Calculated properties

Calculations on the (0001) facet of gallium aluminum oxide Ga₇AlO₁₂ [R-3] with r2SCAN+rVV10 yield a surface ionisation energy of 6.95 eV.
Calculations on the (001) surface of MgZnO2 [I41/amd] (10.6 Å film) with PBEsol+D3(BJ) yield a surface ionisation energy of 4.51 eV.